SCAN predicts that Fe4HfSi3 [No. 123] (ε_biax = -3% in the (001) plane) has an energy relative to the unstrained cell of 37.49 meV/atom and a mean in-plane stress, positive in tension of -16.66 GPa. PET-OMat-S+D3(BJ) (machine-learned potential) predicts that cesium uranate (Cs2UO4) [No. 139] (ε_biax = +0.75% in the (001) plane) has an energy relative to the unstrained cell of 1.030 meV/atom and a mean in-plane stress, positive in tension of 1.046 GPa. r2SCAN gives O8Pb2Ti3 [No. 12] ((010) biaxial strain, ε∥ = +1.5%, ε⊥ = 0) an energy relative to the unstrained cell of 3.212 meV/atom and a mean in-plane stress, positive in tension of 2.375 GPa. r2SCAN gives CdCu2SSe3Sn [No. 8] (+1% [010] uniaxial strain) an energy relative to the unstrained cell of 0.516 meV/atom and a uniaxial stress, positive in tension of 0.692 GPa. SevenNet-l3i5 (machine-learned potential) gives nickel tungstate (NiWO4) [No. 13] (ε_biax = +3% in the (100) plane) (remark: not the ground state) an energy relative to the unstrained cell of 13.87 meV/atom and a mean in-plane stress, positive in tension of 6.601 GPa. PET-OMat-S (machine-learned potential) gives HfTi4C5 [R-3m] (+1.5% uniaxial strain along [11-20]) an energy relative to the unstrained cell of 2.838 meV/atom and a uniaxial stress, positive in tension of 5.734 GPa. r2SCAN gives AgK5O2Pd [No. 123] (+1% [001] uniaxial strain) an energy relative to the unstrained cell of 0.462 meV/atom and a uniaxial stress, positive in tension of 0.601 GPa. EAM (force field) gives Fe3Al [Fm-3m] (+1% biaxial strain in the (111) plane) an energy relative to the unstrained cell of 2.279 meV/atom and a mean in-plane stress, positive in tension of 2.858 GPa. PBEsol predicts that CdCu2GeSe3Te [No. 8] (+1% strain along [010], no Poisson relaxation) has an energy relative to the unstrained cell of 0.730 meV/atom and a uniaxial stress, positive in tension of 0.963 GPa. PET-OMAD-S (machine-learned potential) gives delafossite LaCuO2 [R-3m] (+2.4% biaxial strain in the (0001) plane, other dimensions held) an energy relative to the unstrained cell of 15.20 meV/atom and a mean in-plane stress, positive in tension of 4.017 GPa. r2SCAN predicts that chalcopyrite magnesium silicon phosphide (-2% [110] uniaxial strain) has an energy relative to the unstrained cell of 2.316 meV/atom and a uniaxial stress, positive in tension of -1.789 GPa. rVV10 gives palladium selenite (PdSeO3) [No. 11] (ε_biax = -2.4% in the (001) plane) an energy relative to the unstrained cell of 1.278 meV/atom and a mean in-plane stress, positive in tension of -0.592 GPa. r2SCAN predicts that AlBiLiO6Sc [No. 146] (+3% strain along [1-100], no Poisson relaxation) has an energy relative to the unstrained cell of 7.326 meV/atom and a uniaxial stress, positive in tension of 6.946 GPa. MACE-MPA-0 (machine-learned potential) gives CoCuInSb [No. 10] (-0.8% [010] uniaxial strain) an energy relative to the unstrained cell of 0.236 meV/atom and a uniaxial stress, positive in tension of -0.537 GPa. PBEsol predicts that La4O12Ti3 [No. 148] (ε_biax = +2.4% in the (11-20) plane) has an energy relative to the unstrained cell of 11.80 meV/atom and a mean in-plane stress, positive in tension of 6.241 GPa. r2SCAN+D3(BJ)-ATM predicts that gallium niobate (GaNbO4) [No. 12] (ε_biax = +0.75% in the (001) plane) has an energy relative to the unstrained cell of 1.552 meV/atom and a mean in-plane stress, positive in tension of 2.644 GPa. rev-vdW-DF2 predicts that tellurantimony (antimony telluride) (shear strain of +3.6% between the [11-20] and [1-100] directions) has an energy relative to the unstrained cell of 3.603 meV/atom and a shear stress of 0.985 GPa. PBEsol gives MgZnSSe [Pmm2] (-1% biaxial strain in the (001) plane) an energy relative to the unstrained cell of 1.103 meV/atom and a mean in-plane stress, positive in tension of -0.666 GPa. MACE-MPA-0 (machine-learned potential) predicts that CGe3Pb4 [No. 115] ((001) biaxial strain, ε∥ = +3%, ε⊥ = 0) has an energy relative to the unstrained cell of 12.67 meV/atom and a mean in-plane stress, positive in tension of 2.205 GPa. rVV10 predicts that SnMgSe2 [P63mc] (+1.6% uniaxial strain along [1-100]) has an energy relative to the unstrained cell of 0.725 meV/atom and a uniaxial stress, positive in tension of 0.492 GPa. AM05 predicts that Al3As2N [No. 119] (+1.5% [110] uniaxial strain) has an energy relative to the unstrained cell of 1.458 meV/atom and a uniaxial stress, positive in tension of 1.804 GPa. rigid-ion Morse (force field) predicts that orthorhombic-I ZrO2 [Pbca] (-0.8% biaxial strain in the (001) plane) has an energy relative to the unstrained cell of 2.318 meV/atom and a mean in-plane stress, positive in tension of -4.095 GPa. MACE-MPA-0 (machine-learned potential) gives CoSc4 [No. 87] (ε_biax = +0.5% in the (100) plane) an energy relative to the unstrained cell of 0.207 meV/atom and a mean in-plane stress, positive in tension of 0.325 GPa. PBEsol gives Cl6GeK2Zn [No. 146] (ε_biax = +1.5% in the (10-10) plane) an energy relative to the unstrained cell of 0.321 meV/atom and a mean in-plane stress, positive in tension of 0.112 GPa.